Simulation summary

PdAu2CuIn2 (P3m1) was studied in PBEsol, where its volume of the unit cell equals 101.8 Å³ and its number of atoms in the cell equals 6.